DFT results

## PtCu (P213)
EAM (force field) results
single-crystal elastic constant C11: 154.4 GPa
single-crystal elastic constant C12: 230.2 GPa
single-crystal elastic constant C44: 12.56 GPa

## tetragonal HfAu2Cu (P4/mmm)
PET-OMat-S (machine-learned potential) results
single-crystal elastic constant C11: 124.5 GPa
single-crystal elastic constant C12: 151.4 GPa
single-crystal elastic constant C13: 136.2 GPa
single-crystal elastic constant C33: 175.0 GPa
single-crystal elastic constant C44: 65.73 GPa

## β-sodium borohydride (P4_2/nmc)
BLYP results
remark: in the model cell's axes, which needn't be the real crystal's
single-crystal elastic constant C11: 30.3 GPa
single-crystal elastic constant C12: 4.7 GPa
single-crystal elastic constant C13: 12.7 GPa
single-crystal elastic constant C33: 33.9 GPa
single-crystal elastic constant C44: 8.1 GPa
single-crystal elastic constant C66: 2.9 GPa

## FeO (Fm-3m)
PBEsol results
remark: from a calculation that gave no moduli
single-crystal elastic constant C11: 283 GPa
single-crystal elastic constant C12: 149 GPa
single-crystal elastic constant C13: 147 GPa
single-crystal elastic constant C33: 292 GPa
single-crystal elastic constant C44: -11.9 GPa
single-crystal elastic constant C66: 58.8 GPa
observed: C11 = 217 GPa (cubic, single crystal, zero-pressure intercept of linear fit below 4.7 GPa, GHz ultrasonic interferometry), C12 = 121 GPa (rock salt, 298 K, nonstoichiometric Fe(1-x)O), C44 = 45.9 GPa (cubic, single crystal, nonstoichiometric wüstite, zero-pressure value of linear fit below 4.7 GPa, GHz ultrasonic interferometry)